Simulation summary

Calculations on Ta4WTe2 in I4/mmm with r²SCAN+rVV10 yield a volume of the conventional unit cell of 288.4 Å³ and a number of formula units Z of 2.
Calculations on Ta2O3F3 in I213 with r2SCAN yield a unit cell volume of 497.3 Å³, a number of formula units Z of 4 and a volume per atom of 15.54 Å³.
With HSE06, we obtain for ZnSn3O4 in Fm-3m a cell volume (64 atoms) of 1033 Å³ and a volume per atom of 16.14 Å³.
Calculations on hafnium germanate in Cmmm with r2SCAN yield a unit cell volume (12 atoms) of 130.8 Å³.
Calculations on In3AlAs4 in R3m with r2SCAN yield a volume of the conventional unit cell (hexagonal axes) of 648.4 Å³, a number of formula units Z of 3 and a volume per atom of 27.02 Å³.
With r²SCAN+rVV10, we obtain for BaBS3 in Pnnm a volume of the unit cell of 566.6 Å³, a number of formula units Z of 4 and a volume per atom of 28.33 Å³.
With PET-OMat-S (machine-learned potential), we obtain for Mn2RuAl2Ga in I4mm a unit-cell volume (24 atoms) of 320.8 Å³.
Calculations on LiCdAlS3 in Cm with PBEsol yield a unit cell volume of 252.8 Å³, a number of formula units Z of 2 and a volume per atom of 21.07 Å³.